Computed values

Crystal; Symmetry; Theory; C11 [GPa]; C12 [GPa]; C13 [GPa]; C22 [GPa]; C23 [GPa]; C33 [GPa]
BaY2S4; Cmcm; r2SCAN+rVV10; 128; 43.9; 37.9; 98.5; 55.6; 100